Task: estimate the DFT (r2SCAN) result for the (101) surface of ErNiGa (No. 62) (Er-terminated, with ErNi beneath).
Answer: surface relaxation Δz of the outer Er atoms (relative to the slab center, outward positive) -0.17 Å

Q: What does r2SCAN+rVV10 give for the (101) surface of Tl6SCl4 (P4/mnc) (ending in Cl over Tl)?
A: The surface relaxation Δz of the outer Cl atoms (relative to the slab center, outward positive) is -0.26 Å.

Task: estimate the DFT (r2SCAN) result for the (110) surface of chalcopyrite AgAlS2 (S-terminated, with AgAl beneath).
Answer: surface relaxation Δz of the outer S atoms (relative to the slab center, outward positive) 0.34 Å

Q: What does r2SCAN+U give for the (010) surface of Ca2ScMoO6 (No. 14) (O-terminated, with O and Ca beneath)?
A: The surface relaxation Δz of the outer O atoms (relative to the slab center, outward positive) is -0.26 Å.

Task: estimate the DFT (r2SCAN) result for the (10-1) surface of TiSn9O20 (No. 12) (terminated by 5 O, with TiSn9O10 beneath).
Answer: surface relaxation Δz of the outer O atoms (relative to the slab center, outward positive) 0.02 Å

Q: What does DFT (r2SCAN) give for the (20-1) surface of Ba2Pd(AsO4)2 (No. 12) (Ba-terminated, with O beneath)?
A: The surface relaxation Δz of the outer Ba atoms (relative to the slab center, outward positive) is -0.35 Å.